[r2SCAN+rVV10] LaSF(001) [P4/nmm]/GaP(110) [F-43m]: work of separation = 0.222 J/m², shortest distance across = 2.15 Å, interface dipole = -0.353 eV
[r2SCAN+rVV10] PbF2(110) [Fm-3m]/AgAlSe2(101) [I-42d]: work of separation = 0.887 J/m², shortest distance across = 1.71 Å, interface dipole = -1.83 eV
[r2SCAN+rVV10] Fd-3m ZrW2(111) on P-6m2 InSe(0001) (remark: this method failed a lab check: work of separation): work of separation = 2.08 J/m²
[r2SCAN+rVV10] F-43m BeTe(110) on Fm-3m CrN(100): work of separation = 0.41 J/m², shortest distance across = 3.07 Å, interface dipole = -0.22 eV
[r2SCAN+rVV10] WSi2(110) [I4/mmm]/BaTiO3(11-20) [R3m] (remark: this method failed a lab check: work of separation): work of separation = 1.53 J/m²
[r2SCAN+rVV10] AgInS2(110) [I-42d]/InGaAs2(112) [P-4m2] [zincblende (110)], coincidence cell 2: work of separation = 1.26 J/m², shortest distance across = 2.33 Å, interface dipole = 0.38 eV
[r2SCAN+rVV10] P-3m1 SnS2(0001) on R-3m KErTe2(10-14): work of separation = 0.272 J/m², shortest distance across = 3.35 Å, interface dipole = 0.458 eV
[r2SCAN+rVV10] Fm-3m MgO(100) on Cmcm SnSe(010), fit 2: work of separation = 0.424 J/m², shortest distance across = 3.09 Å, interface dipole = -0.204 eV